Task: estimate the r2SCAN+rVV10 result for Tl₂AuInBr₆ [P1, triclinic].
Answer: energy above the convex hull 36 meV per atom, cohesive energy per atom 2.80 eV per atom, D_calc 6.44 g/cm3 and E_form (SOC) -0.751 eV per atom

Q: What does DFT-r2SCAN give for Pd₄Pt₃In [C2/m, monoclinic]?
A: The D_calc is 15.03 g/cm3, the decomposition energy ΔE_d (compound minus competing phases) is 30 meV per atom, the cohesive energy per atom is 4.72 eV per atom and the density of states at the Fermi energy is 1.10 per eV per atom.